Computed values

## CsVS$_2$ [I$\bar{4}$2d]
PBE results
unit cell volume (16 atoms): 485.8 Å³

## Ti$_3$Ir$_2$NiAl$_3$ [P$\bar{6}$2m]
BLYP results
volume of the unit cell (9 atoms): 139.5 Å³

## Ti$_2$WN$_4$ [Cmmm]
r2SCAN results
cell volume (14 atoms): 149.2 Å³
volume per atom: 10.66 Å³

## Nb$_2$S$_5$ [C2/c]
PET-OMAD-S (machine-learned potential) results
cell volume V (28 atoms): 570.1 Å³

## SiGe9 [R3m]
r2SCAN results
cell volume V (hexagonal axes): 675.7 Å³
number of formula units Z: 3

## WRe$_3$Ru$_2$B$_9$ [P6$_3$mc]
r2SCAN results
conventional cell volume: 288.9 Å³
number of formula units Z: 2
volume per atom: 9.630 Å³

## TaTiCo$_6$ [P4/mmm]
LDA results
remark: doubtful
conventional cell volume: 87.68 Å³
number of atoms in the cell: 8

## HfTiSi4 [C2/m]
PBEsol results
cell volume V: 358.2 Å³
number of formula units Z: 4
volume per atom: 14.92 Å³

## ZnCr2Se4 [Fd-3m]
PBEsol results
conventional cell volume: 1129 Å³
number of atoms in the cell: 56

## SrNbNO$_2$ [P4mm]
PBEsol results
volume of the unit cell (5 atoms): 67.80 Å³

## B$_2$CTe [I$\bar{4}$2d]
PBEsol results
unit cell volume: 180.8 Å³
number of formula units Z: 4

## Ti$_3$SnO$_8$ [P2]
r2SCAN results
unit cell volume: 128.3 Å³
number of formula units Z: 1
volume per atom: 10.69 Å³